Calculated properties

Within r2SCAN with HSE06 band edges, Cl_O in Hf3ZrO8 (space group P-1) (site 2i at 0.43 0.35 0.83) (remark: further charges may be stable) is found to have a ZPL position for hole capture by a center of charge 0 of 4.61 eV, a relaxation energy for hole capture in charge state 0 of 0.82 eV, a ⟨ħω⟩ (h⁺ capture, initial q = 0) of 69 meV, a lower bound on the Huang–Rhys factor S for hole capture in charge state 0 of 11.9, a classical NMP hole-capture barrier (initial charge state 0) of 4.36 eV and an emission peak energy for radiative hole capture in charge state 0 of 3.79 eV.
V_Zn in MgZnSe2 (space group P-4m2) was studied in r2SCAN+rVV10 with HSE06 band edges, where its 0–0 transition energy for electron capture starting from charge state -1 equals 1.46 eV, its Franck-Condon shift d_FC for capture of an electron by a center of charge -1 equals 0.48 eV, its mean phonon energy ħω for electron capture at q = -1 equals 26 meV, its S (Huang–Rhys, lower bound) for e⁻ capture at q = -1 equals 18.2, its classical barrier for nonradiative electron capture in the -1 charge state equals 0.50 eV and its E_em (radiative e⁻ capture, initial charge -1) equals 0.98 eV.
I vacancy in Ac3Si2S8I (space group C2/c) was studied in r2SCAN+rVV10 with HSE06 band edges, where its ZPL position for hole capture by a center of charge -1 equals 2.50 eV, its relaxation energy for hole capture in charge state -1 equals 1.45 eV, its emission peak energy for radiative hole capture in charge state -1 equals 1.04 eV and its emission FWHM at 300 K for hole capture in charge state -1 equals 0.66 eV.
Eu_Mg in Mg2Si2As3P (space group C2) was studied in r2SCAN with HSE06 band edges (remark: further charges may be stable), where its 0–0 transition energy for electron capture starting from charge state +1 equals 1.23 eV, its Franck-Condon shift d_FC for capture of an electron by a center of charge +1 equals 0.15 eV, its mean phonon energy ħω for electron capture at q = +1 equals 29 meV, its classical barrier for nonradiative electron capture in the +1 charge state equals 2.00 eV, its E_em (radiative e⁻ capture, initial charge +1) equals 1.09 eV and its emission bandwidth at 300 K for electron capture by a center of charge +1 equals 0.22 eV.
F_O in Sr2GeO4 (space group Fddd) was studied in r2SCAN with HSE06 band edges, where its ZPL position for hole capture by a center of charge -1 equals 3.48 eV, its relaxation energy for hole capture in charge state -1 equals 1.43 eV, its ⟨ħω⟩ (h⁺ capture, initial q = -1) equals 47 meV, its lower bound on the Huang–Rhys factor S for hole capture in charge state -1 equals 30.3, its classical NMP hole-capture barrier (initial charge state -1) equals 0.73 eV and its emission peak energy for radiative hole capture in charge state -1 equals 2.04 eV.
Within r2SCAN+rVV10 with HSE06 band edges, Si_N in P2N6H10S (space group P21/c) (site 4e at 0.01 0.56 0.24) is found to have a 0–0 transition energy for electron capture starting from charge state 0 of 2.95 eV, a Franck-Condon shift d_FC for capture of an electron by a center of charge 0 of 1.68 eV, an E_em (radiative e⁻ capture, initial charge 0) of 1.27 eV and an emission bandwidth at 300 K for electron capture by a center of charge 0 of 0.84 eV.
A vanadium self-interstitial in LaV3O9 (space group P21/m) was studied in r2SCAN with HSE06 band edges (remark: further charges may be stable), where its ZPL position for hole capture by a center of charge +2 equals 2.15 eV, its relaxation energy for hole capture in charge state +2 equals 0.68 eV, its ⟨ħω⟩ (h⁺ capture, initial q = +2) equals 78 meV, its classical NMP hole-capture barrier (initial charge state +2) equals 0.79 eV, its emission peak energy for radiative hole capture in charge state +2 equals 1.47 eV and its emission FWHM at 300 K for hole capture in charge state +2 equals 0.57 eV.
Within r2SCAN+rVV10 with HSE06 band edges, Mn_Sn in K2Au2SnS4 (space group P-1) is found to have a 0–0 transition energy for electron capture starting from charge state 0 of 1.47 eV.
V_As in luzonite-type InGa3As4 was studied in r2SCAN+rVV10 with HSE06 band edges, where its ZPL position for hole capture by a center of charge 0 equals 0.54 eV, its relaxation energy for hole capture in charge state 0 equals 0.35 eV, its ⟨ħω⟩ (h⁺ capture, initial q = 0) equals 13 meV, its lower bound on the Huang–Rhys factor S for hole capture in charge state 0 equals 26.3 and its classical NMP hole-capture barrier (initial charge state 0) equals 0.03 eV.
V_S in Ag2Al2Te3S (space group C2) was studied in r2SCAN+rVV10 with HSE06 band edges, where its ZPL position for hole capture by a center of charge -1 equals 1.62 eV, its relaxation energy for hole capture in charge state -1 equals 0.21 eV, its ⟨ħω⟩ (h⁺ capture, initial q = -1) equals 19 meV, its lower bound on the Huang–Rhys factor S for hole capture in charge state -1 equals 11.2, its classical NMP hole-capture barrier (initial charge state -1) equals 2.36 eV and its emission peak energy for radiative hole capture in charge state -1 equals 1.41 eV.
Ni_i in 2H-MoS2 (space group P63/mmc) was studied in DD-RSH-CAM (remark: further charges may be stable), where its ZPL position for hole capture by a center of charge +1 equals 0.99 eV and its relaxation energy for hole capture in charge state +1 equals 0.85 eV.
Cl_O in X1-Y2SiO5 (site 4e at 0.11 0.12 0.94) was studied in r2SCAN with HSE06 band edges (remark: further charges may be stable), where its ZPL position for hole capture by a center of charge 0 equals 5.52 eV, its relaxation energy for hole capture in charge state 0 equals 1.12 eV, its ⟨ħω⟩ (h⁺ capture, initial q = 0) equals 56 meV, its lower bound on the Huang–Rhys factor S for hole capture in charge state 0 equals 19.9, its classical NMP hole-capture barrier (initial charge state 0) equals 4.31 eV and its emission peak energy for radiative hole capture in charge state 0 equals 4.40 eV.
Within r2SCAN with HSE06 band edges, V_Y in YOF (space group P21/c) is found to have a 0–0 transition energy for electron capture starting from charge state -2 of 3.98 eV, a Franck-Condon shift d_FC for capture of an electron by a center of charge -2 of 1.32 eV, a mean phonon energy ħω for electron capture at q = -2 of 49 meV, a S (Huang–Rhys, lower bound) for e⁻ capture at q = -2 of 27.2, a classical barrier for nonradiative electron capture in the -2 charge state of 1.34 eV and an E_em (radiative e⁻ capture, initial charge -2) of 2.66 eV.
Within r2SCAN with HSE06 band edges, V_Al in Al2CS (space group P-4m2) (remark: further charges may be stable) is found to have a 0–0 transition energy for electron capture starting from charge state +2 of 0.85 eV and a Franck-Condon shift d_FC for capture of an electron by a center of charge +2 of 0.57 eV.
I vacancy in RbI3 (space group Pnma) (site 4c at 0.34 0.25 0.35) was studied in r2SCAN+rVV10 with HSE06 band edges (remark: From another starting structure this defect rearranged the whole cell, so a lower form exists, its energies are upper limits, and its levels may be wrong), where its 0–0 transition energy for electron capture starting from charge state 0 equals 1.30 eV, its Franck-Condon shift d_FC for capture of an electron by a center of charge 0 equals 0.89 eV, its mean phonon energy ħω for electron capture at q = 0 equals 9 meV, its S (Huang–Rhys, lower bound) for e⁻ capture at q = 0 equals 98.4 and its classical barrier for nonradiative electron capture in the 0 charge state equals 0.05 eV.
Within r2SCAN+rVV10 with HSE06 band edges, S_i in Hg3CdS4 (space group Pmn21) (remark: further charges may be stable) is found to have a ZPL position for hole capture by a center of charge 0 of 0.45 eV, a relaxation energy for hole capture in charge state 0 of 0.32 eV, a ⟨ħω⟩ (h⁺ capture, initial q = 0) of 26 meV and a classical NMP hole-capture barrier (initial charge state 0) of 0.01 eV.
Within r2SCAN with HSE06 band edges, O_i in YBS3O12 (space group C2/c) is found to have a ZPL position for hole capture by a center of charge -2 of 3.97 eV, a relaxation energy for hole capture in charge state -2 of 1.27 eV, a ⟨ħω⟩ (h⁺ capture, initial q = -2) of 87 meV, a lower bound on the Huang–Rhys factor S for hole capture in charge state -2 of 14.5, a classical NMP hole-capture barrier (initial charge state -2) of 1.44 eV and an emission peak energy for radiative hole capture in charge state -2 of 2.71 eV.
Mg_La in La2Ti2SiO9 (space group C2/m) (site 4i at 0.11 0 0.69) was studied in r2SCAN with HSE06 band edges (remark: further charges may be stable), where its 0–0 transition energy for electron capture starting from charge state 0 equals 3.08 eV, its Franck-Condon shift d_FC for capture of an electron by a center of charge 0 equals 1.25 eV, its mean phonon energy ħω for electron capture at q = 0 equals 68 meV, its S (Huang–Rhys, lower bound) for e⁻ capture at q = 0 equals 18.5, its classical barrier for nonradiative electron capture in the 0 charge state equals 0.66 eV and its E_em (radiative e⁻ capture, initial charge 0) equals 1.82 eV.
Be_Al in olivine-type MgAl2S4 (site 4c at 0.41 0.25 0.91) was studied in r2SCAN with HSE06 band edges, where its 0–0 transition energy for electron capture starting from charge state 0 equals 3.16 eV, its Franck-Condon shift d_FC for capture of an electron by a center of charge 0 equals 0.77 eV, its mean phonon energy ħω for electron capture at q = 0 equals 36 meV, its S (Huang–Rhys, lower bound) for e⁻ capture at q = 0 equals 21.0, its classical barrier for nonradiative electron capture in the 0 charge state equals 1.87 eV and its E_em (radiative e⁻ capture, initial charge 0) equals 2.39 eV.
Al_i in alpha-SrAl2O4 was studied in r2SCAN with HSE06 band edges (remark: further charges may be stable), where its ZPL position for hole capture by a center of charge +1 equals 3.95 eV, its relaxation energy for hole capture in charge state +1 equals 1.26 eV, its ⟨ħω⟩ (h⁺ capture, initial q = +1) equals 68 meV, its lower bound on the Huang–Rhys factor S for hole capture in charge state +1 equals 18.7, its classical NMP hole-capture barrier (initial charge state +1) equals 1.43 eV and its emission peak energy for radiative hole capture in charge state +1 equals 2.68 eV.
H_i in TiSn3O8 (space group Immm) was studied in DD-RSH-CAM (remark: further charges may be stable), where its ZPL position for hole capture by a center of charge 0 equals 3.67 eV, its relaxation energy for hole capture in charge state 0 equals 1.13 eV, its ⟨ħω⟩ (h⁺ capture, initial q = 0) equals 79 meV, its lower bound on the Huang–Rhys factor S for hole capture in charge state 0 equals 14.3 and its emission peak energy for radiative hole capture in charge state 0 equals 2.54 eV.
F_O in CaBi6V4O20 (space group P-1) (site 2i at 0.25 0.19 0.76) was studied in r2SCAN with HSE06 band edges, where its ZPL position for hole capture by a center of charge 0 equals 2.91 eV, its relaxation energy for hole capture in charge state 0 equals 1.17 eV, its ⟨ħω⟩ (h⁺ capture, initial q = 0) equals 72 meV, its lower bound on the Huang–Rhys factor S for hole capture in charge state 0 equals 16.3, its classical NMP hole-capture barrier (initial charge state 0) equals 0.64 eV and its emission peak energy for radiative hole capture in charge state 0 equals 1.74 eV.
Within r2SCAN with HSE06 band edges, Li_Zn in NaZnPO4 (space group P21/c) (remark: further charges may be stable) is found to have a 0–0 transition energy for electron capture starting from charge state 0 of 3.90 eV, a Franck-Condon shift d_FC for capture of an electron by a center of charge 0 of 1.42 eV, a mean phonon energy ħω for electron capture at q = 0 of 82 meV, a S (Huang–Rhys, lower bound) for e⁻ capture at q = 0 of 17.3, a classical barrier for nonradiative electron capture in the 0 charge state of 1.08 eV and an E_em (radiative e⁻ capture, initial charge 0) of 2.48 eV.
Within r2SCAN with HSE06 band edges, V_Ga in zinc-blende GaN (space group F-43m) is found to have a 0–0 transition energy for electron capture starting from charge state 0 of 1.53 eV, a Franck-Condon shift d_FC for capture of an electron by a center of charge 0 of 0.48 eV, a mean phonon energy ħω for electron capture at q = 0 of 44 meV, a S (Huang–Rhys, lower bound) for e⁻ capture at q = 0 of 10.9, a classical barrier for nonradiative electron capture in the 0 charge state of 0.57 eV and an E_em (radiative e⁻ capture, initial charge 0) of 1.05 eV.